When KCdScBr6 (P-31c) is calculated with HSE, the computed band gap E_g is 4.3 eV.

We ran HSE on MoCu8Ag16P7Se32 (P1) and found that its computed band gap E_g is 0.8 eV.

When Ca3SnSe4 (R-3m) is calculated with HSE, the computed band gap E_g is 2.1 eV.

We ran GGA-PBEsol on InGaPAs (Pmm2) and found that its computed band gap E_g is 0.3 eV.